DFT results

PET-OMat-S (machine-learned potential) predicts that In₃NP₂ (P3m1, No. 156) has a volume of the unit cell of 136.9 Å³ and a number of formula units Z of 1.
r²SCAN gives orthorhombic lanthanum scandate a volume of the unit cell of 266.4 Å³, a number of formula units Z of 4 and a volume per atom of 13.32 Å³.
PBE predicts that NaAlGe (P4/nmm, No. 129) has a volume of the unit cell (Z = 2) of 130.3 Å³ and a volume per atom of 21.71 Å³.
MACE-MPA-0 (machine-learned potential) gives GdYO₃ (P3m1, No. 156) a volume of the unit cell (5 atoms) of 70.70 Å³.
r²SCAN predicts that LaAu2Si2 (I4/mmm) has a volume of the unit cell of 195.6 Å³, a number of formula units Z of 2 and a volume per atom of 19.56 Å³.
r2SCAN+rVV10 gives platinum diarsenide (R-3m, No. 166) a volume of the unit cell (hexagonal axes) of 183.2 Å³, a number of atoms in the cell of 9 and a volume per atom of 20.36 Å³.
r²SCAN gives V3MoP4 (P-6m2) a volume of the unit cell of 110.2 Å³ and a number of atoms in the cell of 8.
vdW-DF2 predicts that Na₂LiAg₃C₆ (R32, No. 155) has a volume of the unit cell (hexagonal axes) of 746.2 Å³, a number of atoms in the cell of 36 and a volume per atom of 20.73 Å³.
r²SCAN predicts that ScCoPdSn (F-43m, No. 216) has a volume of the unit cell of 265.1 Å³ and a number of atoms in the cell of 16.
PBEsol predicts that Bi₃InN₄ (Pmmm, No. 47) has a volume of the unit cell of 124.4 Å³ and a number of formula units Z of 1.
r2SCAN+rVV10 gives Ba₄MnAs₄ (P4₂/nmc, No. 137) a volume of the unit cell of 600.3 Å³ and a number of atoms in the cell of 18.
r²SCAN predicts that InGaO₃ (R-3, No. 148) has a volume of the unit cell (hexagonal axes, 30 atoms) of 333.8 Å³ and a volume per atom of 11.13 Å³.
PBE gives TiSiO4 (C2) a volume of the unit cell of 505.9 Å³ and a number of atoms in the cell of 24.
PET-OMAD-S (machine-learned potential) gives K₂AuP (Cmcm, No. 63) a volume of the unit cell of 435.3 Å³ and a number of atoms in the cell of 16.
HSE06 predicts that Sn4As3 (R-3m) has a volume of the unit cell (hexagonal axes, Z = 3) of 537.6 Å³.
PBEsol gives Mg₃Zn₂HgO₆ (C2, No. 5) a volume of the unit cell (Z = 2) of 303.5 Å³.
r2SCAN+rVV10 gives Hf₃TeS₂H₃Br₃ (Cm, No. 8) a volume of the unit cell of 459.8 Å³ and a number of formula units Z of 2.
r²SCAN predicts that TiTa₆W₅ (Immm, No. 71) has a volume of the unit cell of 404.6 Å³, a number of atoms in the cell of 24 and a volume per atom of 16.86 Å³.
WC predicts that ordered Zr₀.₂₅Ti₀.₇₅S₂ (R-3m, No. 166) has a volume of the unit cell (hexagonal axes, 36 atoms) of 709.6 Å³.
r²SCAN predicts that MgTi₂(PO₄)₃ (R-3c, No. 167) has a volume of the unit cell (hexagonal axes) of 1309 Å³ and a number of formula units Z of 6.
r²SCAN predicts that YAl4N5 (Pmn21) has a volume of the unit cell (Z = 2) of 228.4 Å³.
r²SCAN predicts that Ba2InF7 (P21/c) has a volume of the unit cell (Z = 4) of 643.2 Å³.
MACE-MPA-0 (machine-learned potential) predicts that bismuth nickelate (P4mm, No. 99) has a volume of the unit cell of 60.75 Å³ and a number of atoms in the cell of 5.
MACE-MPA-0 (machine-learned potential) predicts that ZnPtAgGa (F-43m, No. 216) has a volume of the unit cell of 254.5 Å³ and a number of formula units Z of 4.
LAK gives LuCo₃ (R-3m, No. 166) a volume of the unit cell (hexagonal axes, 36 atoms) of 547.6 Å³.
r²SCAN predicts that SnSiGe₂O₈ (C2, No. 5) has a volume of the unit cell of 363.8 Å³ and a number of formula units Z of 2.
r²SCAN gives Pa₂Pu₂S₇ (Cm, No. 8) a volume of the unit cell (Z = 2) of 484.9 Å³.
HSEsol predicts that gray As (R-3m) (remark: it relaxed far from the starting structure) has a volume of the unit cell (hexagonal axes, 6 atoms) of 162.7 Å³ and a volume per atom of 27.12 Å³.
PBE+D3(BJ) gives Ga₂AlN₃ (P3m1, No. 156) a volume of the unit cell (6 atoms) of 68.82 Å³.
SevenNet-l3i5 (machine-learned potential) predicts that Sr2GaTaO6 (I4/m) has a volume of the unit cell of 253.4 Å³, a number of atoms in the cell of 20 and a volume per atom of 12.67 Å³.
PBEsol gives MgCuP (Pnma, No. 62) a volume of the unit cell (12 atoms) of 173.6 Å³.
MACE-MPA-0 (machine-learned potential) gives InPtAl₅ (P4/mmm, No. 123) a volume of the unit cell of 128.0 Å³ and a number of atoms in the cell of 7.